First-principles data

Ni3Cd [P63/mmc] / HSE03 (remark: doubtful) / cell volume V (8 atoms): 106.7 Å³